DFT results

## iron digermanide (FeGe2) (Pmmm, no. 47)
DFT-r2SCAN results
cell volume V: 45.78 Å³
number of atoms in the cell: 3
volume per atom: 15.26 Å³

## Ga1 O3 Sc1 (P63/mmc, no. 194)
DFT-HSE06 results
cell volume V (10 atoms): 109.8 Å³

## Ni2 O6 Sr3 (R-3c, no. 167)
DFT-HSE06 results
unit cell volume (hexagonal axes): 834.9 Å³
number of formula units Z: 6
volume per atom: 12.65 Å³

## As2 Cr1 Mn1 (Pmn21, no. 31)
DFT-PBE results
volume of the unit cell (Z = 2): 118.8 Å³

## Bi2 Co1 La4 (I4/mmm, no. 139)
DFT-r2SCAN results
cell volume: 451.2 Å³
number of formula units Z: 2
volume per atom: 32.23 Å³

## Cr1 Li1 S2 (P-3m1, no. 164)
DFT-PBEsol results
remark: not the ground state
unit cell volume: 60.86 Å³
number of atoms in the cell: 4

## Sc2N (P63mc)
OFR2 results
cell volume V: 95.05 Å³
number of formula units Z: 2
volume per atom: 15.84 Å³

## Mn1 Ni2 O8 Pt1 (P2/m, no. 10)
r²SCAN+U results
cell volume V: 115.2 Å³
number of formula units Z: 1
volume per atom: 9.600 Å³

## AgTlS2 (R-3m)
DFT-PBEsol results
unit cell volume (hexagonal axes): 238.6 Å³
number of atoms in the cell: 12
volume per atom: 19.89 Å³

## Ba6 Bi1 I3 Po2 (C2/m, no. 12)
r²SCAN+rVV10 results
volume of the unit cell (24 atoms): 1060 Å³

## P3 Sb1 Sr4 Zn2 (Cm, no. 8)
DFT-HSE06 results
volume of the conventional unit cell: 537.8 Å³
number of formula units Z: 2

## H3 Mn1 Rh1 (R-3c, no. 167)
DFT-r2SCAN results
volume of the unit cell (hexagonal axes, Z = 6): 240.0 Å³

## In1 Rb1 Se1 Te1 (Fmmm, no. 69)
r²SCAN+rVV10 results
volume of the conventional unit cell: 1060 Å³
number of atoms in the cell: 32
volume per atom: 33.12 Å³

## NiCr2ZrO6 (P21/c)
r²SCAN+U results
unit cell volume: 400.4 Å³
number of formula units Z: 4

## Li2Mg2S3 (Imm2)
HSE06+D3 results
unit cell volume (14 atoms): 263.9 Å³

## Mo2 W1 (P-3m1, no. 164)
PET-OMAD-S (machine-learned potential) results
unit cell volume (3 atoms): 46.39 Å³